Compound, Symmetry, Method, Result
AgInTe2 (silver indium telluride), "P-4m2, #115", mBEEF, unit cell volume 135.5 Å³; number of formula units Z 1
NdSb2O4I, "P4/mmm, #123", SevenNet-0 (machine-learned potential), cell volume V 147.6 Å³; number of formula units Z 1
delta-titanium nitride, -, DFT (PBE), unit cell volume 77.22 Å³; number of atoms in the cell 8
IrSn2Sb, "Cmce, #64", DFT (r2SCAN), cell volume V (32 atoms) 715.5 Å³